* orthorhombic silver scandium selenide AgScSe2 (P2_12_12_1, #19): r²SCAN Fröhlich polaron coupling constant for holes 1.01, hole polaron stabilization energy 31 meV, polaron effective mass mp* (holes) 0.75 m₀, effective LO phonon energy ħω_LO 30 meV
* monoclinic Cs2S2O8 (cesium peroxodisulfate) (P2_1/c, #14): r²SCAN Fröhlich polaron coupling constant for holes 35.7, effective LO phonon energy ħω_LO 23 meV
* triclinic BaAg2GeSe3S (P1, #1): r²SCAN+rVV10 and r²SCAN Fröhlich polaron coupling constant for holes 1.16, hole polaron stabilization energy 21 meV, polaron effective mass mp* (holes) 0.48 m₀, effective LO phonon energy ħω_LO 18 meV
* orthorhombic silver vanadium sulfide Ag3VS4 (Pmn2_1, #31): r²SCAN Fröhlich polaron coupling constant for holes 0.545, hole polaron stabilization energy 15 meV, polaron effective mass mp* (holes) 0.84 m₀, effective LO phonon energy ħω_LO 27 meV
* orthorhombic Cu3TaTe2Se2 (Cmm2, #35): r²SCAN+rVV10 and r²SCAN Fröhlich polaron coupling constant for holes 0.073, hole polaron stabilization energy 1.8 meV, polaron effective mass mp* (holes) 0.45 m₀, effective LO phonon energy ħω_LO 25 meV
* 2H-barium nickelate: r²SCAN+U Fröhlich polaron coupling constant for holes 7.00, effective LO phonon energy ħω_LO 26 meV
* triclinic Zr7O11N2 (P1, #1): r²SCAN Fröhlich polaron coupling constant for holes 5.60, effective LO phonon energy ħω_LO 74 meV